First-principles data

formula & symmetry & functional & result & experiment \\
\hline
monoclinic Y$_5$Ga$_2$ & C2/c, no. 15 & r2SCAN meta-GGA & elastic constant C$_{11}$ 90.7 GPa; elastic constant C$_{12}$ 27.2 GPa; elastic constant C$_{13}$ 37.3 GPa; elastic constant C$_{22}$ 79.5 GPa; elastic constant C$_{23}$ 43.9 GPa; elastic constant C$_{33}$ 101 GPa & - \\
YPd2GaSi & P4/nmm & r2SCAN meta-GGA & elastic constant C$_{11}$ 179 GPa; elastic constant C$_{12}$ 92.8 GPa; elastic constant C$_{13}$ 115 GPa; elastic constant C$_{33}$ 180 GPa; elastic constant C$_{44}$ 54.1 GPa; elastic constant C$_{66}$ 38.2 GPa & - \\
monoclinic YMnTeO$_6$ & C2/c, no. 15 & r2SCAN+U & elastic constant C$_{46}$ -25.8 GPa & - \\
tetragonal YVMnSi$_2$ & I$\bar{4}$m2, no. 119 & r2SCAN meta-GGA & elastic constant C$_{11}$ 141 GPa; elastic constant C$_{12}$ 92.9 GPa; elastic constant C$_{13}$ 59.2 GPa; elastic constant C$_{33}$ 222 GPa; elastic constant C$_{44}$ 80.9 GPa; elastic constant C$_{66}$ 80.9 GPa & - \\
Ti4RhAg & P4/mmm & r2SCAN meta-GGA & elastic constant C$_{11}$ 254 GPa; elastic constant C$_{12}$ 76.6 GPa; elastic constant C$_{13}$ 114 GPa; elastic constant C$_{33}$ 169 GPa; elastic constant C$_{44}$ 85.6 GPa; elastic constant C$_{66}$ 55.3 GPa & - \\
orthorhombic Cs$_2$RbMnO$_4$ & Imm2, no. 44 & r2SCAN+U & elastic constant C$_{11}$ 43.2 GPa; elastic constant C$_{12}$ 18.7 GPa; elastic constant C$_{13}$ 11.4 GPa; elastic constant C$_{22}$ 47.8 GPa; elastic constant C$_{23}$ 19.2 GPa; elastic constant C$_{33}$ 38.7 GPa & - \\
triclinic K$_3$AlAs$_2$ & P$\bar{1}$, no. 2 & r2SCAN+rVV10 & elastic constant C$_{44}$ 11.0 GPa; elastic constant C$_{55}$ 12.2 GPa; elastic constant C$_{66}$ 8.7 GPa; elastic constant C$_{14}$ -1.7 GPa; elastic constant C$_{15}$ 0.2 GPa; elastic constant C$_{16}$ -4.9 GPa & - \\
Sc2Rh5GaB2 & P4/mbm & r2SCAN meta-GGA & elastic constant C$_{11}$ 347 GPa; elastic constant C$_{12}$ 139 GPa; elastic constant C$_{13}$ 153 GPa; elastic constant C$_{33}$ 323 GPa; elastic constant C$_{44}$ 100 GPa; elastic constant C$_{66}$ 123 GPa & - \\
tetragonal BaRu$_2$BP & I4mm, no. 107 & r2SCAN meta-GGA & elastic constant C$_{11}$ 227 GPa; elastic constant C$_{12}$ 72.3 GPa; elastic constant C$_{13}$ 51.2 GPa; elastic constant C$_{33}$ 112 GPa; elastic constant C$_{44}$ 28.0 GPa; elastic constant C$_{66}$ 111 GPa & - \\
Ho2Ni2Sn & P4/mbm & r2SCAN meta-GGA & elastic constant C$_{11}$ 147 GPa; elastic constant C$_{12}$ 66.5 GPa; elastic constant C$_{13}$ 80.1 GPa; elastic constant C$_{33}$ 122 GPa; elastic constant C$_{44}$ 48.3 GPa; elastic constant C$_{66}$ 43.2 GPa & - \\
SrPd2O4 & I41/a & r2SCAN meta-GGA & elastic constant C$_{11}$ 134 GPa; elastic constant C$_{12}$ 76.9 GPa; elastic constant C$_{13}$ 80.9 GPa; elastic constant C$_{33}$ 274 GPa; elastic constant C$_{44}$ 45.6 GPa; elastic constant C$_{66}$ 38.7 GPa & - \\
orthorhombic LaCoRu$_2$B$_2$ & Cmmm, no. 65 & r2SCAN meta-GGA & elastic constant C$_{11}$ 372 GPa; elastic constant C$_{12}$ 141 GPa; elastic constant C$_{13}$ 110 GPa; elastic constant C$_{22}$ 349 GPa; elastic constant C$_{23}$ 141 GPa; elastic constant C$_{33}$ 340 GPa & - \\
monoclinic Ag$_2$Al$_2$GeO$_6$ & C2/m, no. 12 & r2SCAN meta-GGA & elastic constant C$_{46}$ -1.0 GPa & - \\
zinc-blende ZnS & - & r2SCAN meta-GGA & elastic constant C$_{11}$ 108 GPa; elastic constant C$_{12}$ 64.4 GPa; elastic constant C$_{44}$ 50.1 GPa & C11 = 102 GPa (sphalerite, single crystal, 298 K), C12 = 65.34 GPa (cubic, single crystal, 298 K), C44 = 45.1 GPa (cubic, single crystal, 298 K, adiabatic) \\
orthorhombic HfZr$_2$NiIr$_2$Ga$_3$ & Amm2, no. 38 & r2SCAN meta-GGA & elastic constant C$_{11}$ 179 GPa; elastic constant C$_{12}$ 154 GPa; elastic constant C$_{13}$ 149 GPa; elastic constant C$_{22}$ 275 GPa; elastic constant C$_{23}$ 110 GPa; elastic constant C$_{33}$ 281 GPa & - \\
Ge7Si25 & P1 & r2SCAN meta-GGA & elastic constant C$_{24}$ 0.0 GPa; elastic constant C$_{25}$ 0.0 GPa; elastic constant C$_{26}$ -0.1 GPa; elastic constant C$_{34}$ 0.0 GPa; elastic constant C$_{35}$ 0.0 GPa; elastic constant C$_{36}$ 13.3 GPa & - \\
monoclinic Tl$_2$Cd$_2$TeO$_6$ & C2/m, no. 12 & r2SCAN meta-GGA & elastic constant C$_{46}$ -1.3 GPa & - \\
cubic Ni$_3$FeSe$_4$ & P$\bar{4}$3m, no. 215 & r2SCAN meta-GGA & elastic constant C$_{11}$ 77.3 GPa; elastic constant C$_{12}$ 28.0 GPa; elastic constant C$_{44}$ 16.8 GPa & - \\
orthorhombic Sc$_3$InO & Pmmm, no. 47 & r2SCAN meta-GGA & elastic constant C$_{11}$ 171 GPa; elastic constant C$_{12}$ 61.6 GPa; elastic constant C$_{13}$ 35.0 GPa; elastic constant C$_{22}$ 202 GPa; elastic constant C$_{23}$ 58.7 GPa; elastic constant C$_{33}$ 180 GPa & - \\
rhombohedral WSb$_3$(PO$_4$)$_6$ & R3, no. 146 & r2SCAN+U & elastic constant C$_{11}$ 80.9 GPa; elastic constant C$_{12}$ 29.4 GPa; elastic constant C$_{13}$ 54.9 GPa; elastic constant C$_{33}$ 98.8 GPa; elastic constant C$_{44}$ 42.5 GPa; elastic constant C$_{14}$ -6.3 GPa & - \\
tetragonal La$_5$Al$_2$As & I4/mcm, no. 140 & r2SCAN meta-GGA & elastic constant C$_{11}$ 88.4 GPa; elastic constant C$_{12}$ 23.7 GPa; elastic constant C$_{13}$ 38.4 GPa; elastic constant C$_{33}$ 63.7 GPa; elastic constant C$_{44}$ 27.3 GPa; elastic constant C$_{66}$ 28.0 GPa & - \\
orthorhombic Sr$_2$Ni$_2$Rh & Immm, no. 71 & r2SCAN meta-GGA & elastic constant C$_{11}$ 153 GPa; elastic constant C$_{12}$ 64.1 GPa; elastic constant C$_{13}$ 29.9 GPa; elastic constant C$_{22}$ 84.6 GPa; elastic constant C$_{23}$ 33.9 GPa; elastic constant C$_{33}$ 99.7 GPa & - \\
orthorhombic CaMgCu & Cmcm, no. 63 & r2SCAN meta-GGA & elastic constant C$_{44}$ 15.9 GPa; elastic constant C$_{55}$ 38.9 GPa; elastic constant C$_{66}$ 23.1 GPa & - \\
C6H2O2N2Cl2 & P-1 & r2SCAN+rVV10 & elastic constant C$_{24}$ -0.3 GPa; elastic constant C$_{25}$ 0.5 GPa; elastic constant C$_{26}$ 6.0 GPa; elastic constant C$_{34}$ 6.3 GPa; elastic constant C$_{35}$ -4.9 GPa; elastic constant C$_{36}$ 1.5 GPa & - \\